Computed values

CaMgSeS [Amm2, No. 38] was studied in HSE06 hybrid DFT, where its longest Ca bond length in the first coordination shell equals 3.066 Å.